Q: What does r2SCAN give for Ni2RhTe4 (nickel rhodium telluride) (Imma, no. 74)?
A: The calculated band gap is 0.00 eV.

Task: estimate the HSEsol result for Ba2LaO3F (P4/nmm, no. 129).
Answer: calculated band gap 3.82 eV